Computed values

| crystal | space group | system | theory | result |
|---|---|---|---|---|
| CsAgUTe3 | No. 63 | - | r2SCAN+rVV10 | compression modulus 25 GPa |
| BeZrTe | Cmcm | - | r2SCAN meta-GGA | shear modulus 31 GPa; elastic modulus (E) 74 GPa |
| Ho2Ni2Pb | No. 65 | - | r2SCAN meta-GGA | ωp (E ∥ a) 5.3 eV; ħω_p,b 2.6 eV; plasma frequency ωp along c 5.6 eV |
| AgBiPdS3 | P212121 | - | r2SCAN meta-GGA | average Bader charge of Ag 0.44 e; average Bader charge of Bi 1.27 e; average Bader charge of Pd 0.32 e; average Bader charge of S -0.68 e |
| dihafnium silicide | No. 140 | - | r2SCAN meta-GGA | maximum phonon energy 44 meV |
| Ba4InO | - | (001) surface slab, ≈9-Å-thick layer with the outermost Ba substituted by Pb, indices in the ordered crystal's lattice basis | mBEEF | work function φ 2.4 eV |
| CsZnTlH4 | No. 107 | - | DFT (PBEsol) | softest optical mode frequency at q = 0 (negative if unstable) -387.0 1/cm; relative permittivity εr (electronic contribution, averaged over directions) 7.041; static refractive index n(0) averaged over directions 2.654; birefringence n∥ − n⊥ relative to the optic axis -0.532 |
| TlPd2F5 | No. 74 | - | r2SCAN meta-GGA | ΔE_hull 11 meV/atom; E_coh 3.40 eV/atom; ρ 6.59 g/cm^3; formation energy with SOC -1.543 eV/atom |